Calculated properties

Within r2SCAN, NdRh2P2 in P4/nmm is found to have an average Bader volume of Nd of 17.9 Å3, an average Bader volume of Rh of 16.7 Å3 and an average Bader volume of P of 15.6 Å3.